DFT results

Compound	Symmetry	Method	Result
CaCoN	P4/mmm	r²SCAN	Vzz(Ca) 5.26 ×10²¹ V/m²; quadrupole asymmetry parameter for calcium 0.00; Ca quadrupolar coupling constant CQ (absolute value) 5.19 MHz; highest-frequency Ca NQR line 1.11 MHz; Vzz(Co) 0.59 ×10²¹ V/m²; quadrupole asymmetry parameter for cobalt 0.00
Ga2Sc2Zn	P4/mbm, #127	r²SCAN	Vzz(Sc) -2.79 ×10²¹ V/m²; quadrupole asymmetry parameter for scandium 0.38; Sc quadrupolar coupling constant CQ (absolute value) 14.9 MHz; highest-frequency Sc NQR line 3.14 MHz; Vzz(Zn) 0.21 ×10²¹ V/m²; quadrupole asymmetry parameter for zinc 0.00
Ag2Cl8CsTc	P-1, #2	r²SCAN+rVV10	Vzz(Cs) 5.84 ×10²¹ V/m²; quadrupole asymmetry parameter for cesium 0.38; Cs quadrupolar coupling constant CQ (absolute value) 0.484 MHz; highest-frequency Cs NQR line 0.102 MHz; Vzz(Ag) 3.05 ×10²¹ V/m²; quadrupole asymmetry parameter for silver 0.97
InIrZr2	P4/mmm, #123	r²SCAN	Vzz(Zr) -0.56 ×10²¹ V/m²; quadrupole asymmetry parameter for zirconium 0.00; Vzz(In) -13.6 ×10²¹ V/m²; quadrupole asymmetry parameter for indium 0.00
C2NbZr	P4/mmm, #123	r²SCAN	Vzz(Zr) 0.91 ×10²¹ V/m²; quadrupole asymmetry parameter for zirconium 0.00; Zr quadrupolar coupling constant CQ (absolute value) 3.88 MHz; highest-frequency Zr NQR line 1.16 MHz; Vzz(Nb) -3.39 ×10²¹ V/m²; quadrupole asymmetry parameter for niobium 0.00
CsInP	C2/m, #12	r²SCAN+rVV10	Vzz(Cs) 7.23 ×10²¹ V/m²; quadrupole asymmetry parameter for cesium 0.45; Cs quadrupolar coupling constant CQ (absolute value) 0.599 MHz; highest-frequency Cs NQR line 0.126 MHz; Vzz(In) 4.76 ×10²¹ V/m²; quadrupole asymmetry parameter for indium 1
GeIn3La3Rh2	P-62m, #189	r²SCAN	Vzz(La) -7.83 ×10²¹ V/m²; quadrupole asymmetry parameter for lanthanum 0.68; La quadrupolar coupling constant CQ (absolute value) 39.0 MHz; highest-frequency La NQR line 7.95 MHz; Vzz(Rh) 14.7 ×10²¹ V/m²; quadrupole asymmetry parameter for rhodium 0.00
InAl3Sb4	P-43m	r²SCAN+rVV10	Vzz(In) 0.00 ×10²¹ V/m²; Vzz(Al) -0.37 ×10²¹ V/m²; quadrupole asymmetry parameter for aluminum 0.00; Al quadrupolar coupling constant CQ (absolute value) 1.32 MHz; highest-frequency Al NQR line 0.395 MHz; Vzz(Sb) 2.73 ×10²¹ V/m²
GeIr2Si	P21/c, #14	r²SCAN	Vzz(Ge) 8.29 ×10²¹ V/m²; quadrupole asymmetry parameter for germanium 0.97; Ge quadrupolar coupling constant CQ (absolute value) 39.3 MHz; highest-frequency Ge NQR line 6.03 MHz; Vzz(Si) -3.07 ×10²¹ V/m²; quadrupole asymmetry parameter for silicon 0.58
BiCuOS	C2221, #20	r²SCAN	Vzz(Bi) -17.0 ×10²¹ V/m²; quadrupole asymmetry parameter for bismuth 0.12; Bi quadrupolar coupling constant CQ (absolute value) 174 MHz; highest-frequency Bi NQR line 28.9 MHz; Vzz(S) 5.21 ×10²¹ V/m²; quadrupole asymmetry parameter for sulfur 0.67
BaCrF8Sn2	P-1, #2	r²SCAN+U+rVV10	Vzz(Ba) 10.9 ×10²¹ V/m²; quadrupole asymmetry parameter for barium 0.16; Ba quadrupolar coupling constant CQ (absolute value) 62.3 MHz; highest-frequency Ba NQR line 31.3 MHz; Vzz(Cr) -3.19 ×10²¹ V/m²; quadrupole asymmetry parameter for chromium 0.81
hcp Fe	P63/mmc, #194	r²SCAN	Vzz(Fe) 0.14 ×10²¹ V/m²; quadrupole asymmetry parameter for iron 0.00
AuNiPdTi	I-4m2, #119	r²SCAN	Vzz(Ti) -0.44 ×10²¹ V/m²; quadrupole asymmetry parameter for titanium 0.00; Ti quadrupolar coupling constant CQ (absolute value) 2.60 MHz; highest-frequency Ti NQR line 0.557 MHz; Vzz(Ni) 0.54 ×10²¹ V/m²; quadrupole asymmetry parameter for nickel 0.00
Ca3N6YZr2	C2/m, #12	r²SCAN	Vzz(Y) 5.25 ×10²¹ V/m²; quadrupole asymmetry parameter for yttrium 0.09; Vzz(Zr) 1.91 ×10²¹ V/m²; quadrupole asymmetry parameter for zirconium 0.12; Zr quadrupolar coupling constant CQ (absolute value) 8.11 MHz; highest-frequency Zr NQR line 2.42 MHz
Ga2La2Sr	P4/mbm, #127	r²SCAN	Vzz(La) 15.1 ×10²¹ V/m²; quadrupole asymmetry parameter for lanthanum 0.06; La quadrupolar coupling constant CQ (absolute value) 75.2 MHz; highest-frequency La NQR line 16.1 MHz
CoIrRu	Imm2, #44	r²SCAN	Vzz(Co) 0.87 ×10²¹ V/m²; Co quadrupolar coupling constant CQ (absolute value) 8.79 MHz; highest-frequency Co NQR line 1.88 MHz; Vzz(Ru) -1.29 ×10²¹ V/m²